First-principles data

compound, space group, case, theory, remark, result
amorphous InGaZnO4, -, As on Ga's site, DFT-HSE06, this method missed its lab check; a learned potential made the glass; only 3 of 6 sites gave a value, site-to-site standard deviation of the vertical transition level (-1 → 0) relative to the valence band maximum 0.12 eV
MnHfO4, P2/c, -, r²SCAN+U, -, density of states effective mass for electrons 4.9 m0; effective density of states in the conduction band at 300 K 2.7e+20 cm^-3; splitting between the lowest CB and the next like-spin CB 0.00 eV; mh 3.8 m0; hole DOS effective mass 5.3 m0; effective density of states in the valence band at 300 K 3.1e+20 cm^-3
Ga7NP3As3, "R3m, No. 160", under an applied pressure of 3 GPa, DFT-r2SCAN, -, lattice parameter a 3.799 Å; cell parameter along the c axis 65.12 Å; mass density 5.018 g/cc; average nearest-neighbor distance ⟨dNN⟩ 2.276 Å; d_min(P–first shell) 2.324 Å; longest P bond length in the first coordination shell 2.333 Å
CaZnAl2GeTe3, "P2_1, No. 4", -, DFT-HSE06, -, average volume per atom 30.7 Å3/atom
anti-K2NiF4-type Ba4Sb2O, -, hole-type charge carriers, r²SCAN with spin–orbit coupling, "The undoped crystal's own electrons and holes change the coefficient by 10 μV/K or more up to 10¹⁸ per cm³ at 900 K, and the second set's often at heavier doping and lower temperature too. Those values hang on the gap, and on giving electrons and holes the same relaxation time. r2SCAN usually makes a gap too narrow. HSE06 gives these bands a gap of 0.95 eV", maximum power factor per unit relaxation time (PF/τ) at 300 K 4.0 ×10¹⁰ W/(m K² s); maximum power factor per unit relaxation time (PF/τ) at 600 K 9.0 ×10¹⁰ W/(m K² s); maximum power factor per unit relaxation time (PF/τ) at 900 K 16 ×10¹⁰ W/(m K² s)
Ti3SnC, "Pm-3m, No. 221", -, PET-OMAD-S (machine-learned potential), without LO-TO splitting, top zone-centre optical mode 649 cm^-1
RbEuO2, "R-3m, No. 166", -, DFT-r2SCAN, -, centroid of the phonon DOS 210 cm^-1; Debye temp. (from avg. phonon frequency) 403 K; widest phononic band gap 49 cm^-1; zero-point energy (ZPE) 39.1 meV atom⁻¹; specific heat cv at 298 K 0.334 J g⁻¹ K⁻¹
AuGeAs2, "C2/m, No. 12", under biaxial strain of +1% in the (100) plane, DFT (LDA), -, calculated band gap Eg 0.00 eV
Ba3Sr3Sb2P4, "P-62m, No. 189", -, r²SCAN+rVV10, -, conduction-band effective mass 0.25 m0
ScCoCuAl, F-43m, -, DFT-r2SCAN, -, Sc 3d PDOS per atom integrated over occupied states 2.1; band center ε_3d − EF of occupied Sc states -2.26 eV; Co 3d PDOS per atom integrated over occupied states 7.8; band center ε_3d − EF of occupied Co states -2.27 eV; Cu 3d PDOS per atom integrated over occupied states 9.7; band center ε_3d − EF of occupied Cu states -3.69 eV
Ge2V2O7, "C2/c, No. 15", -, r²SCAN+U, -, hole effective mass along [010] 16 m0; hole effective mass at 23° from the normal to the ab plane 45 m0
ordered MgS0.5Te0.5, "R3m, No. 160", under biaxial strain of +1.5% in the (0001) plane, DFT-r2SCAN, -, lattice parameter a 4.333 Å; cell parameter along the c axis 20.88 Å; mass density 3.056 g/cc; average nearest-neighbor distance ⟨dNN⟩ 2.550 Å; d_min(Te–first shell) 2.732 Å; longest Te bond length in the first coordination shell 2.789 Å
GdTiSbO6, P312, -, DFT-r2SCAN, -, mean atoms-in-molecules (AIM) charge on Gd 2.30 e; mean atoms-in-molecules (AIM) charge on Ti 2.36 e; mean atoms-in-molecules (AIM) charge on Sb 3.07 e; mean atoms-in-molecules (AIM) charge on O -1.29 e
orthorhombic perovskite PbRuO3, "Pnma, No. 62", -, DFT-HSE06, -, calculated bandgap Eg for a single spin orientation 1.30 eV
VRh2Cu, "Fm-3m, No. 225", -, DFT-r2SCAN, -, dNN(Rh–Cu) 2.56 Å; dNN(V–Rh) 2.56 Å
InI3, -, isolated sheet, DFT-PBEsol, -, electron affinity (EA) 4.48 eV
In2Ga3As3Sb2, "R3m, No. 160", -, DFT-HSE06, -, calculated band gap Eg 0.00 eV
Co2Si-type Ni2Si(210) with a Mo(110) overlayer, -, -, r²SCAN+rVV10, -, ideal work of separation 4.56 J/m2; work of adhesion (lesser of the work of separation and twice the metal surface energy) 4.56 J/m2; wetting angle θ 69 degrees; film–substrate separation 1.88 Å
Sc2TeO6, "P2_12_12_1, No. 19", -, DFT-r2SCAN, -, bulk modulus B0 168 GPa
TiPd2Zn, "Pmmn, No. 59", -, DFT-r2SCAN, -, "plasma frequency 3.66 eV; square root of the mean-square Fermi velocity 3.68 ×10⁵ m/s; ρ0λ product 14.7 ×10⁻¹⁶ Ω m²; lowest Drude plasma frequency 3.24 eV; ωp,max 3.95 eV; ρ0λ along the best axis 12.9 ×10⁻¹⁶ Ω m²"
CsHf3N4, P-6m2, -, DFT-r2SCAN, the magnetic order is undecided, largest site-resolved magnetic moment 0.23 Bohr magnetons; saturation magnetic polarisation Js 0.08 T; Fermi-level spin polarization magnitude 50 %
SrCu2Ge, P63/mmc, -, DFT-r2SCAN, -, absorption cross section per unit volume of a small sphere in water from 400 to 700 nm 24 μm²/μm³; absorption cross section per unit volume of a small sphere in water from 700 to 1350 nm 5.6 μm²/μm³
CaLa2Te4, "I-42d, No. 122", absolute temperature 300 K, r²SCAN+rVV10, -, grain-interior phonon thermal conductivity parallel to a at 100 nm grain size 0.84 W m-1 K-1; b-axis lattice thermal conductivity of a single 100 nm grain 0.84 W m-1 K-1; κL along c in a single 100 nm grain 0.91 W m-1 K-1
PbRuTeO6, "P312, No. 149", under biaxial strain of +2% in the (0001) plane, DFT (LDA), -, magnetic moment 0.22 Bohr magnetons per atom